Computed values

[r²SCAN] CsNaTiO3 (Cmcm): cell volume = 378.7 Å³, number of formula units Z = 4, volume per atom = 15.78 Å³
[r2SCAN+U+rVV10] KCo₂ScCl₈ (C2/m): cell volume (24 atoms) = 626.9 Å³
[rev-vdW-DF2] HfSe₂ (R3̄m): cell volume (hexagonal axes) = 230.2 Å³, number of atoms in the cell = 9, volume per atom = 25.58 Å³
[PET-OMat-S (machine-learned potential)] NiSb2 (Pnnm): cell volume = 128.9 Å³, number of atoms in the cell = 6
[Stillinger-Weber (force field)] Cd₄SeTe₃ (Amm2): cell volume (16 atoms) = 517.3 Å³
[SevenNet-0 (machine-learned potential)] HfZr₃C₂Ge₂ (Cmm2) (remark: doubtful: it relaxed to a cell whose proportions differ from the given one's by over 8%): cell volume = 332.6 Å³, number of formula units Z = 2
[BLYP] Mn₂P (I4/mcm): cell volume (Z = 4) = 138.5 Å³
[PBE] Ga₂Al₂PAs₃ (R3m): cell volume (hexagonal axes, 24 atoms) = 549.2 Å³
[PBEsol] Ca₄AsS₂Cl (I4/mmm): cell volume = 376.6 Å³, number of atoms in the cell = 16, volume per atom = 23.54 Å³
[r²SCAN] Bi2O2S (Fmmm): cell volume (Z = 4) = 354.5 Å³
[revPBE] BeZnSe2 (P3m1): cell volume (4 atoms) = 85.76 Å³
[PET-MAD-S 1.6+D3(BJ) (machine-learned potential)] In₂Al₂BAs₅ (Cm): cell volume (Z = 2) = 448.4 Å³, volume per atom = 22.42 Å³